Calculated properties

formula & space group & theory & result \\
\hline
trigonal AsCl6MgRb & P312 & DFT (PBEsol) & unit cell volume (Z = 1) 264.4 Å³ \\
trigonal O6SnWZn & P-31c & DFT (r2SCAN) & volume of the conventional unit cell 201.1 Å³; number of atoms in the cell 18 \\
Sn6GeO8 & F-43m & DFT (r2SCAN) & volume of the conventional unit cell (Z = 4) 1168 Å³; volume per atom 19.46 Å³ \\
tetragonal NiRuSc2 & P4/mmm & AM05 & cell volume 62.39 Å³; number of atoms in the cell 4 \\
tetragonal Bi6La2Ni & P-4m2 & DFT (r2SCAN) & unit cell volume 274.5 Å³; number of atoms in the cell 9; volume per atom 30.50 Å³ \\
tetragonal F4H2InK & I422 & DFT (r2SCAN) & volume of the unit cell 228.0 Å³; number of atoms in the cell 16 \\
cubic AcBiPt & F-43m & DFT (r2SCAN) & unit cell volume 361.4 Å³; number of atoms in the cell 12 \\
monoclinic BrFeO5Te2 & P21/c & B3LYP & unit cell volume (Z = 8) 1326 Å³ \\
Hf6CdAg5 & Cmm2 & DFT (PBEsol) & volume of the unit cell (24 atoms) 458.2 Å³ \\
wurtzite TeZn & P63mc & PET-OMAD-S (machine-learned potential) & cell volume V (4 atoms) 112.1 Å³ \\
cubic LuO2ScY6 & Fm-3m & HSEsol & volume of the conventional unit cell 913.4 Å³; number of formula units Z 4; volume per atom 22.84 Å³ \\
orthorhombic Be2HgS2Se & Imm2 & PW91 & conventional cell volume 224.8 Å³; number of formula units Z 2 \\
wurtzite LiF & P63mc & PET-OMAD-S (machine-learned potential) & volume of the unit cell 39.90 Å³; number of formula units Z 2; volume per atom 9.974 Å³ \\
SrTiO3 & Cmcm & r²SCAN+rVV10 & unit-cell volume 489.6 Å³; number of formula units Z 8 \\
Ir2PtAl2Co & I4/mmm & PET-OMat-S (machine-learned potential) & cell volume 330.7 Å³; number of atoms in the cell 24 \\
tetragonal AsCoLa & I41md & DFT (LDA) & unit cell volume (12 atoms) 230.7 Å³ \\
tetragonal FeRuTa6 & I4/mmm & DFT (r2SCAN) & unit cell volume (Z = 2) 265.4 Å³ \\
B11 AgZr & - & PET-MAD-S 1.6 (machine-learned potential) & cell volume 80.54 Å³; number of atoms in the cell 4 \\
Y3SbTe2 & P-3m1 & DFT (PBEsol) & cell volume V 169.9 Å³; number of formula units Z 1 \\
tetragonal Ir2V & I41/amd & DFT (PBEsol) & cell volume 327.1 Å³; number of atoms in the cell 24; volume per atom 13.63 Å³ \\
orthorhombic Ni5Pd2 & Immm & EAM (force field) & volume of the unit cell (Z = 2) 170.9 Å³ \\
tetragonal AlLaPb & I41md & rev-vdW-DF2 & unit cell volume 341.6 Å³; number of atoms in the cell 12 \\
trigonal Al3RhRu2 & P-3m1 & RPBE & volume of the conventional unit cell 82.31 Å³; number of atoms in the cell 6; volume per atom 13.72 Å³ \\
perovskite F3KMg & Pm-3m & DFT (PBEsol) & cell volume (Z = 1) 63.59 Å³; volume per atom 12.72 Å³ \\